Computed values

Crystal; Symmetry; Case; Theory; Result
SrZrP2O8; P-3; -; HISS+SOC; average volume per atom 14.0 Å^3/atom
ZnGaAlSe4; I-4; -; r2SCAN meta-GGA; low-frequency dielectric constant 9.0
cesium strontium calcium fluoride (Cs2SrCaF6); P4/mmm; -; r2SCAN meta-GGA; "electric field gradient (EFG) Vzz at cesium nuclei 0.039 ×10²¹ V/m²; Cs quadrupolar asymmetry parameter ηQ 0.00; absolute value of the nuclear quadrupole coupling constant of cesium 0.0032 MHz; maximum cesium nuclear quadrupole resonance (NQR) frequency 0.0007 MHz; electric field gradient (EFG) Vzz at strontium nuclei 4.52 ×10²¹ V/m²; Sr quadrupolar asymmetry parameter ηQ 0.00"
C5H16Cl2O9P2Zn; P-1; -; HSE06 hybrid DFT; "calculated minimum direct band gap 6.30 eV; calculated fundamental gap including spin–orbit effects 6.26 eV"
intermetallic Ni5RuPt4; Cmmm; -; r2SCAN meta-GGA; "theoretical density 14.95 g/cm3; ΔE vs. competing phases 47 meV atom⁻¹; atomisation energy per atom 5.29 eV per atom; density of states at the Fermi level 0.97 per eV per atom"
BaAg2SiS4; I222; -; r2SCAN meta-GGA; "conduction-band Fröhlich electron–phonon coupling constant 1.16; electron polaron binding energy 29 meV; conduction-band polaron mass 0.35 m_0; hole–LO-phonon Fröhlich coupling αh 1.49; hole-polaron binding energy Eb 37 meV; polaron effective mass mp* (holes) 0.62 m_0"
ZrCl4; I-42m; -; HSE06+BSE; "lowest direct exciton binding energy 2.666 eV; optical gap (lowest bright exciton) 3.503 eV; refractive index n at 589 nm with electron-hole interaction 1.804"
P2S7; P21/c; -; r2SCAN+rVV10; "√⟨u²⟩ per Cartesian component for P at 298 K 0.150 angstrom; √⟨u²⟩ per Cartesian component for S at 298 K 0.174 angstrom"
Ti2Co2Pd; P4/mbm; -; r2SCAN meta-GGA; "average net Bader charge per Ti atom 1.39 e; average net Bader charge per Co atom -0.94 e; average net Bader charge per Pd atom -0.90 e"
Hg2CdTe2Se; Imm2; -; r2SCAN meta-GGA; net magnetic moment μ 0.00 μ_B/atom
HfZrTiNi4As4; Pm; -; r2SCAN meta-GGA; D(EF) with spin-orbit interaction 0.18 per eV per atom
intermetallic LaPt4Zn2; I4/mmm; constrained to the LaNi4Zn2 lattice; r2SCAN meta-GGA; DOS within ~0.2 eV of EF 0.412 states/eV per atom